We ran SCAN+rVV10 on HfZr3STe7 (space group P3m1) and found that its unit cell volume is 357.5 Å³ and its number of formula units Z is 1.
We ran HSE06+D3(BJ) on Sb4Se3 (space group R-3m) and found that its unit cell volume (hexagonal axes, Z = 3) is 554.7 Å³.
We ran r2SCAN on Au3NbTe4 (space group P-43m) and found that its unit cell volume (8 atoms) is 246.9 Å³.
When CuBi (space group R-3m) is calculated with PBEsol, the unit cell volume (hexagonal axes) is 126.3 Å³, the number of atoms in the cell is 6 and the volume per atom is 21.06 Å³.